First-principles data

| Compound | Symmetry | System | Functional | Work function Φ [eV] | lab value |
|---|---|---|---|---|---|
| K2BF6 | Cm | (010)-oriented surface, 5.2 Å film | r²SCAN | 6.99 | - |
| TaB | Cmcm | (041) surface | r²SCAN | 4.65 | TaB (Cmcm): work function 2.9 eV |
| Y3Pd5 intermetallic | Cmcm | (111)-oriented surface, Pd termination above YPd | r²SCAN | 3.89 | - |
| PrNiHg intermetallic | Cmcm | (131)-oriented surface, no spin | r²SCAN | 3.31 | - |
| Ir2La6TeSe3 | C2/m | (001)-oriented surface, La termination above Se | r²SCAN+rVV10 | 2.86 | - |
| Heusler InNi2Sc | - | (221)-oriented surface, no spin | r²SCAN | 3.64 | - |
| yttrium bismuth telluride (Y2BiTe3) | P-4m2 | (110)-oriented surface | r²SCAN+rVV10 | 4.19 | - |
| vanadium molybdenum silicide (V3Mo3Si2) | R32 | (10-10)-oriented surface, 9.7 Å film | GGA-PBEsol | 4.22 | - |
| Ag3In intermetallic | Fm-3m | (110)-oriented surface | r²SCAN | 4.41 | - |
| Ba3Bi2O7 | I4/mmm | (103) surface, ending in O over Ba and BiO | r²SCAN | 2.86 | - |
| Fe2AlB2 | Cmmm | (010) surface, ending in half a plane of Al over Fe | r²SCAN | 4.40 | - |
| L12 Pd3Au | Pm-3m | (221) surface | RPBE | 4.89 | - |
| TiMn2Ga5 intermetallic | I4/mmm | (101)-oriented surface | r²SCAN | 4.37 | - |
| AgTe3 | Im-3m | (211) surface, ending in AgTe over 2 Te | r²SCAN+rVV10 | 5.10 | - |
| PrMg2Ni8Pd intermetallic | R-3m | (01-15)-oriented surface | r²SCAN | 3.73 | - |
| titanium niobium carbide (TiNb5C5) | C2/m | (001)-oriented surface, a half layer of Nb termination above NbC | r²SCAN | 3.05 | - |
| lanthanum nickel silicide (LaNi2Si) | R-3m | (0001)-oriented surface, Ni termination above Si | r²SCAN | 4.90 | - |
| lanthanum rhodium silicide (LaRh3Si2) | Imma | (010)-oriented surface, Si termination above 2 Rh | r²SCAN | 4.80 | - |
| Ti2ON | P4/mmm | (100)-oriented surface, a half layer of TiO termination above TiN | r²SCAN | 3.15 | - |
| zirconium tungsten silicide (ZrWSi) | Pnma | (101)-oriented surface | r²SCAN | 3.67 | - |
| Ca4Cd3Pb | I4/mmm | (101) surface | r²SCAN | 3.01 | - |
| Ba2Pd4In3Sn intermetallic | P-4m2 | (001)-oriented surface, Pd termination above InSn | r²SCAN | 4.36 | - |
| V11Mo intermetallic | Immm | (001)-oriented surface, 6.3 Å film | r²SCAN | 4.90 | - |
| SrAl intermetallic | R-3m | (11-20)-oriented surface, 6.7 Å film | HSE03 | 3.11 | - |